Simulation summary

crystal & space group & functional & result \\
\hline
Rb(H2Se)(SeH) & Cmc21 & r²SCAN+rVV10 & cell volume 531.6 Å³; number of atoms in the cell 24 \\
LaTiAl$_{2}$O$_{6}$ (lanthanum titanium aluminum oxide) & P4/mmm & MACE-MPA-0 (machine-learned potential) & cell volume 103.6 Å³; number of atoms in the cell 10; volume per atom 10.36 Å³ \\